Sc4RuIr2 in R-3m, rhombohedral by DFT-r2SCAN => N(E_F) including spin-orbit coupling 0.51 per eV per atom, cohesive energy with SOC 5.82 eV/atom
Mg3PdAu in Cmcm, orthorhombic by DFT-r2SCAN => N(E_F) including spin-orbit coupling 0.28 per eV per atom
SrSc2Pt2 in I4/mmm, tetragonal by DFT-r2SCAN => N(E_F) including spin-orbit coupling 0.47 per eV per atom
BaAg6Sn6 in Immm, orthorhombic by DFT-r2SCAN => N(E_F) including spin-orbit coupling 0.32 per eV per atom
TiMnFe2Ir2Al2 in C2 by DFT-r2SCAN => N(E_F) including spin-orbit coupling 0.44 per eV per atom, cohesive energy with SOC 5.22 eV/atom
CaAu3Si2 in C2/m by DFT-r2SCAN => N(E_F) including spin-orbit coupling 0.34 per eV per atom
MgRuPdSn in F-43m, cubic by DFT-r2SCAN => N(E_F) including spin-orbit coupling 0.40 per eV per atom
Ta2VW in Fm-3m by DFT-r2SCAN => N(E_F) including spin-orbit coupling 0.67 per eV per atom, cohesive energy with SOC 6.89 eV/atom
ordered Sr0.5Ca0.5AgSb in P-3m1, trigonal by r2SCAN+rVV10 => N(E_F) including spin-orbit coupling 0.014 per eV per atom
ordered CdSnSb1.5As0.5 in C2, monoclinic by r2SCAN+rVV10 => N(E_F) including spin-orbit coupling 0.002 per eV per atom
CuAu5Ge in C2/c, monoclinic by DFT-r2SCAN => N(E_F) including spin-orbit coupling 0.31 per eV per atom
ZrPtSn in P63mc, hexagonal by DFT-r2SCAN => N(E_F) including spin-orbit coupling 0.14 per eV per atom
TiTaW in P3m1, trigonal by DFT-r2SCAN => N(E_F) including spin-orbit coupling 0.96 per eV per atom, cohesive energy with SOC 6.61 eV/atom
TlCr2Te4 in R-3m by r2SCAN+rVV10 => N(E_F) including spin-orbit coupling 0.27 per eV per atom
Sr3Pt7Ga2 in R-3m, rhombohedral by DFT-r2SCAN => N(E_F) including spin-orbit coupling 0.35 per eV per atom
PdAgAu in I4mm, tetragonal by DFT-r2SCAN => N(E_F) including spin-orbit coupling 0.37 per eV per atom
Sr2Pt4As2P in I-4m2, tetragonal by DFT-r2SCAN => N(E_F) including spin-orbit coupling 0.58 per eV per atom
BaAu2Zn2 in P4/nmm by DFT-r2SCAN => N(E_F) including spin-orbit coupling 0.39 per eV per atom
Nb2NiIr in P4/mmm, tetragonal by DFT-r2SCAN => N(E_F) including spin-orbit coupling 0.77 per eV per atom, cohesive energy with SOC 6.30 eV/atom
Pd3Au2Al in Cmmm, orthorhombic by DFT-r2SCAN => N(E_F) including spin-orbit coupling 0.25 per eV per atom
ScPt5Zn4 in P4/mmm, tetragonal by DFT-r2SCAN => N(E_F) including spin-orbit coupling 0.29 per eV per atom, cohesive energy with SOC 4.29 eV/atom
K2CdNpO6 in Fm-3m, cubic by DFT-r2SCAN => N(E_F) including spin-orbit coupling 0.54 per eV per atom
Zr6PdSb2 in P-62m, hexagonal by DFT-r2SCAN => N(E_F) including spin-orbit coupling 0.67 per eV per atom
Ir5Pd in Cmmm by DFT-r2SCAN => N(E_F) including spin-orbit coupling 1.08 per eV per atom